Computed values

compound	space group	method	result
PtMnAgO6	C2/c, monoclinic	r2SCAN meta-GGA	electrons per atom (filled shells, Ag 4d) 9.2; band centre from the Fermi level (filled shells, Ag 4d) -3.62 eV; electrons per atom (filled shells, Mn 3d) 4.8; band centre from the Fermi level (filled shells, Mn 3d) -3.53 eV; electrons per atom (filled shells, Pt 5d) 7.2; band centre from the Fermi level (filled shells, Pt 5d) -4.81 eV
BaAu2AsSe4	I222	r²SCAN+rVV10	electrons per atom (filled shells, As 4p) 2.8; electrons per atom (filled shells, Se 4p) 4.6; band centre from the Fermi level (filled shells, Se 4p) -3.38 eV